First-principles data

Crystal  Symmetry  Functional  Remark  Na2SnO3–Li2SnO3 mixing energy (C2/c endmembers as reference) [meV/atom]
Na3LiSn2O6  P1  HISS  doubtful: it includes the strain energy of another functional's geometry  18.70